Calculated properties

Ba2SrMg2P4 (C2/m) | PET-OMAD-S (machine-learned potential) | lowest q = 0 optical phonon frequency ν$_{opt}$ (minus sign if imaginary): 76.39 cm^-1
SnPbSSe (P2/m, no. 10), -1.5% uniaxial strain along [100], other dimensions held | PET-OMat-S (machine-learned potential) | lowest q = 0 optical phonon frequency ν$_{opt}$ (minus sign if imaginary): -58.45 cm^-1
Pd$_5$CoGeSi$_2$ (Amm2, no. 38) | MACE-MPA-0 (machine-learned potential) | lowest q = 0 optical phonon frequency ν$_{opt}$ (minus sign if imaginary): 47.99 cm^-1
yttrium orthotantalate (Cmc2$_1$, no. 36) | MACE-MPA-0+D3(BJ) (machine-learned potential) | lowest q = 0 optical phonon frequency ν$_{opt}$ (minus sign if imaginary): 70.79 cm^-1
SnPt4S3Se7 (P3m1) | r2SCAN+rVV10 | lowest q = 0 optical phonon frequency ν$_{opt}$ (minus sign if imaginary): 16.68 cm^-1
NiTaGe$_2$ (P4/mmm, no. 123) | HISS | lowest q = 0 optical phonon frequency ν$_{opt}$ (minus sign if imaginary): 84.20 cm^-1
AgAuTi$_4$ (Cmmm, no. 65) | DFT (PBEsol) | lowest q = 0 optical phonon frequency ν$_{opt}$ (minus sign if imaginary): 62.14 cm^-1
HfLa$_2$MgO$_6$ (R-3, no. 148), on the lattice of MgLa2GeO6 | LDA+U | lowest q = 0 optical phonon frequency ν$_{opt}$ (minus sign if imaginary): -84.28 cm^-1 | mean electronic dielectric constant ε$_∞$: 4.940 | mean long-wavelength refractive index: 2.223 | birefringence n$_∥$ − n$_⊥$ relative to the optic axis: -0.095
MoWSn$_2$Se$_8$ (P3m1, no. 156) | r2SCAN+rVV10 | lowest q = 0 optical phonon frequency ν$_{opt}$ (minus sign if imaginary): -28.72 cm^-1
SnTaSe$_2$ (P-6m2, no. 187), -2.25% uniaxial strain along [1-100], other dimensions held | DFT (PBEsol) | lowest q = 0 optical phonon frequency ν$_{opt}$ (minus sign if imaginary): 28.15 cm^-1
ZnPtHfMg (F-43m, no. 216), -0.75% biaxial strain in the (001) plane | hybrid DFT (HSE06) | lowest q = 0 optical phonon frequency ν$_{opt}$ (minus sign if imaginary): 93.67 cm^-1
tricesium arsenide (Fm-3m, no. 225) | DFT (PBEsol) | lowest q = 0 optical phonon frequency ν$_{opt}$ (minus sign if imaginary): 46.16 cm^-1
Au$_2$Ba$_4$AsP (P2/m, no. 10) | DFT (PBEsol) | lowest q = 0 optical phonon frequency ν$_{opt}$ (minus sign if imaginary): 22.83 cm^-1
Mg$_6$S$_5$Se (C2/m, no. 12) | PET-MAD-S 1.6 (machine-learned potential) | lowest q = 0 optical phonon frequency ν$_{opt}$ (minus sign if imaginary): 135.6 cm^-1 | directionally averaged lattice thermal conductivity κ$_L$ at 300 K: 5.766 W/(m·K) | mean κ$_{lat}$ of the monoisotopic crystal at T = 300 K: 5.881 W/(m·K)
CuGePTe (R3m, no. 160) | DFT (PBEsol) | lowest q = 0 optical phonon frequency ν$_{opt}$ (minus sign if imaginary): 50.44 cm^-1
Pt$_3$S$_2$Se$_4$ (P3m1, no. 156) | optB88-vdW | lowest q = 0 optical phonon frequency ν$_{opt}$ (minus sign if imaginary): 24.80 cm^-1